DFT results

CaGe<sub>3</sub>Br<sub>8</sub> (#166) | r2SCAN+rVV10 | exfoliation energy normalised by in-plane area 11.7 meV/Å^2 | E<sub>exfol</sub>/atom 55 meV/atom | ionisation energy of the monolayer 6.79 eV | χ (monolayer) 3.91 eV
IrS<sub>4</sub> (#14) | r2SCAN+rVV10 | exfoliation energy normalised by in-plane area 23.6 meV/Å^2 | E<sub>exfol</sub>/atom 71 meV/atom | single-layer electronic density of states at the Fermi energy 0.43 per eV per atom | monolayer work function 5.91 eV | out-of-plane distance between a layer's outermost nuclei 3.54 angstrom
ZrTiS<sub>4</sub> (#12) | r2SCAN+rVV10 | exfoliation energy normalised by in-plane area 19.4 meV/Å^2 | E<sub>exfol</sub>/atom 71 meV/atom | ionisation energy of the monolayer 6.45 eV | χ (monolayer) 5.73 eV
Sc<sub>4</sub>C<sub>2</sub>F<sub>3</sub> (#164) | r2SCAN+rVV10 | exfoliation energy normalised by in-plane area 18.8 meV/Å^2 | E<sub>exfol</sub>/atom 19 meV/atom | E<sub>exf</sub> (lower-energy stacking) 29.1 meV/Å^2 | single-layer electronic density of states at the Fermi energy 0.30 per eV per atom | monolayer work function 3.68 eV
C (#194) | r2SCAN+rVV10 | exfoliation energy normalised by in-plane area 22.4 meV/Å^2 | E<sub>exfol</sub>/atom 58 meV/atom | monolayer work function 4.26 eV | out-of-plane distance between a layer's outermost nuclei 0 angstrom | layer strain upon isolation from the bulk 0.0 %
PbI<sub>2</sub> (#186) | r2SCAN+rVV10 | exfoliation energy normalised by in-plane area 11.3 meV/Å^2 | E<sub>exfol</sub>/atom 68 meV/atom | ionisation energy of the monolayer 6.62 eV
NiIrCl<sub>6</sub> (#163) | r2SCAN+rVV10 | exfoliation energy normalised by in-plane area 16.5 meV/Å^2
AuTiF<sub>6</sub> (#12) | r2SCAN+U+rVV10 | exfoliation energy normalised by in-plane area 20.2 meV/Å^2 | E<sub>exfol</sub>/atom 74 meV/atom | interlayer binding energy without relaxation of the isolated layer 27.1 meV/Å^2
InSbSe (#12) | r2SCAN+rVV10 | exfoliation energy normalised by in-plane area 18.7 meV/Å^2 | exfoliation energy without dispersion correction 4.48 meV/Å^2
Sn3TeSeS (P21/m) | r2SCAN+rVV10 | exfoliation energy normalised by in-plane area 31.0 meV/Å^2 | E<sub>exfol</sub>/atom 107 meV/atom | ionisation energy of the monolayer 4.64 eV | χ (monolayer) 3.39 eV